Calculated properties

formula  space group  theory  result
MgIn2SnO6  P-3m1  rVV10  unit cell volume (Z = 1) 134.2 Å³
HfZrO4  Pc  SevenNet-l3i5+D3(BJ) (machine-learned potential)  unit cell volume (12 atoms) 136.2 Å³
BaIn2O4  P6322  DFT-r2SCAN  unit cell volume 269.9 Å³; number of atoms in the cell 14
HfPtSi  Pnma  BEEF-vdW  unit cell volume (Z = 4) 195.4 Å³; volume per atom 16.29 Å³
In3Ga2P4As  I-4m2  DFT-PBEsol  unit cell volume 473.6 Å³; number of formula units Z 2; volume per atom 23.68 Å³
Au8In3  C2/m  DFT-r2SCAN  unit cell volume (Z = 2) 407.9 Å³
HgSnSeTe  P-6m2  r2SCAN+rVV10  unit cell volume 258.1 Å³; number of atoms in the cell 8
KOH  P21/c  MACE-MPA-0 (a learned potential that was trained on PBE), at its own relaxed structure and not DFT's  unit cell volume 174.4 Å³; number of formula units Z 4; volume per atom 14.53 Å³